Calculated properties

Formula, Space group, Functional, Thermal pressure at 300 K (a) [MPa/K], Thermal pressure at 300 K (b) [MPa/K], Thermal pressure at 300 K (c) [MPa/K]
CaCuP, "P63/mmc, No. 194", r2SCAN meta-GGA, 3.4, 3.4, 2.6